1. rhombohedral YSc2MgIn4 in R-3m, no. 166: r2SCAN meta-GGA colour parameter L* 80, a* value 1, b* coordinate in CIELAB colour space 0.00, C* value in CIELAB color space 1
2. monoclinic ordered TaGa1.5Al0.5 in C2/m, no. 12: r2SCAN meta-GGA colour parameter L* 78, a* value 0.00, b* coordinate in CIELAB colour space 1, C* value in CIELAB color space 1